Simulation summary

Calculations on Nb<sub>4</sub>Au (Fmmm, No. 69) with DFT (r2SCAN) yield a width of hyperbolic range of 0.00 eV and a mean interband ε2 from 800 to 2500 nm of 57.
With diffusion Monte Carlo on cohesion (with LDA's fixed nodes, against r2SCAN), we obtain for NaCaMgAlSi<sub>4</sub>O<sub>12</sub> (C2, No. 5) a correction by diffusion Monte Carlo to the cohesive energy of 0.01 eV per atom.
With rVV10, we obtain for HfTiTe<sub>4</sub> (P-1, No. 2) a density of states within about 0.4 eV of the Fermi level of 0.483 states/eV per atom, a shear modulus (Hill average) of 18.70 GPa, a Young's modulus (Hill average) of 46.79 GPa, a highest zone-centre vibration of the computed cell of 230.0 cm⁻¹, an energy relative to the P2/m order of -0.613 meV/atom and a Poisson's ratio (Hill average) of 0.251.
With r2SCAN+rVV10 with HSE06 band edges, we obtain for an As interstitial defect in alpha-GeTe (R3m, No. 160) a transition level above valence band (0/-1) of 0.16 eV and a transition level below conduction band (0/-1) of 0.57 eV.
Calculations on PaI2Br2 (Pbam) with r2SCAN+rVV10 yield a sizes of spin moments (with spin-orbit coupling, Pa) of 0.76 μB and a net spin moment (with spin-orbit coupling) of 0.90 μB per formula unit.
Calculations on Ge2Se3 (R-3) with MACE-MPA-0 (machine-learned potential) (remark: doubtful: it includes the strain energy of another functional's geometry) yield an energy of formation of -0.1 eV/atom.
Calculations on Ti<sub>6</sub>PdPt (Pm-3, No. 200) with DFT (r2SCAN) yield a quadrupole coupling size (Pd) of 8.37 MHz and a highest NQR line (Pd) of 2.44 MHz.
With r2SCAN+rVV10 shifted to the HSE06 gap, we obtain for Tl<sub>2</sub>InTaCl<sub>8</sub> (P2/m, No. 10) a refractive index at long wavelengths of 2.28, an electronic permittivity of 5.18, a birefringence at long wavelengths of 0.700, a birefringence at 589 nm of 1.363, an onset of direct absorption at 1 per μm of 1.35 eV and a calculated onset above band gap of 0.00 eV.
With DFT (r2SCAN), we obtain for chalcopyrite ZnSiN<sub>2</sub> an isochoric specific heat at 298 K of 0.514 J/(g K).
Calculations on MgAg4Sb (C2/m) with DFT (r2SCAN) yield a states at Fermi level with spin-orbit coupling of 0.25 per eV per atom.
Calculations on MgHfB4 (P6/mmm) with DFT (r2SCAN) yield a shear modulus of 154 GPa, a Young's modulus of 363 GPa, a Poisson ratio of 0.18, a density of 6.93 g/cm³, a hydrostatic bulk modulus of 186 GPa and a universal anisotropy index of 1.5.
Calculations on LaNiRhP<sub>2</sub> (P4/nmm, No. 129) with DFT (r2SCAN) yield a field gradient Vzz (La) of -2.37 ×10²¹ V/m², a field gradient's asymmetry (La) of 0.00, a quadrupole coupling size (La) of 11.8 MHz, a highest NQR line (La) of 2.53 MHz, a field gradient Vzz (Ni) of 0.28 ×10²¹ V/m² and a field gradient's asymmetry (Ni) of 0.00.
Calculations on C on Si's site next to S on C's site in 4H-SiC (P63mc) with hybrid DFT (HSE06) (remark: C_Si–S_C(+2) can rearrange into a lower defect; C_Si–S_C can rearrange into a lower defect) yield a transition level above valence band (+2/+1) of 1.50 eV and a transition level below conduction band (+2/+1) of 1.64 eV.
With DFT (r2SCAN), we obtain for Au substituting for Ga in wurtzite GaN (P63mc) (12.5% Au) a lattice constant a of 3.209 Å, a lattice constant c of 5.309 Å, a mean distance from the doped site to its 4 nearest neighbours of 2.159 Å and a change in volume per atom of 3.755 %.
Calculations on the cobalt iron tin oxide Co2FeSnO6 (R3, #146) (at T = 600 K) with r2SCAN+U yield a lattice thermal conductivity (a) of 6.2 W/(m K), a lattice thermal conductivity (b) of 6.2 W/(m K) and a lattice thermal conductivity (c) of 6.8 W/(m K).
With rev-vdW-DF2, we obtain for RhSn<sub>2</sub> (Fm-3m, No. 225) (+1% (001) biaxial strain) a lowest optical phonon at the zone centre (negative if imaginary) of 126.2 cm⁻¹.